Simulation summary

- KGdSSe in R3m, rhombohedral: r2SCAN electron effective mass 0.54 m_0
- Na<sub>2</sub>CdTiO<sub>4</sub> in I-4, tetragonal: r2SCAN electron effective mass 0.66 m_0